First-principles data

DFT-r2SCAN predicts that Mg2Pd3Zn2Pb in P6_3/mmc has a volume of the conventional unit cell (Z = 2) of 271.2 Å³. rigid-ion Morse (force field) predicts that GeSiO4 in C2/m has a volume of the conventional unit cell of 426.3 Å³ and a number of formula units Z of 8. DFT (LDA) gives rhombohedral antimony a volume of the conventional unit cell (hexagonal axes, 6 atoms) of 175.9 Å³. DFT-PBEsol predicts that LaRh2Zn3 in P6/mmm has a volume of the conventional unit cell of 102.3 Å³ and a number of atoms in the cell of 6. DFT-HSE06 predicts that Ca2Ir4ZnGa3 in P-4m2 has a volume of the conventional unit cell (Z = 1) of 181.4 Å³. SevenNet-l3i5 (machine-learned potential) predicts that YScTi in I4mm has a volume of the conventional unit cell (6 atoms) of 144.2 Å³. PET-MAD-S 1.6 (machine-learned potential) predicts that Y3Si7 in Cmmm has a volume of the conventional unit cell of 379.5 Å³, a number of atoms in the cell of 20 and a volume per atom of 18.98 Å³. SevenNet-0 (machine-learned potential) gives YScNb2Si2 in Ima2 a volume of the conventional unit cell (Z = 8) of 945.7 Å³. AM05 gives LuGaAl2O6 in R3m a volume of the conventional unit cell (hexagonal axes, Z = 3) of 316.7 Å³. DFT-r2SCAN predicts that ZrSi2C3 in Imm2 has a volume of the conventional unit cell of 145.6 Å³ and a number of formula units Z of 2. MACE-MPA-0 (machine-learned potential) predicts that SnSiGe2 in Pmc21 has a volume of the conventional unit cell (8 atoms) of 201.1 Å³. DFT-r2SCAN gives MgZr3P4 in P2/c a volume of the conventional unit cell of 298.4 Å³, a number of formula units Z of 2 and a volume per atom of 18.65 Å³.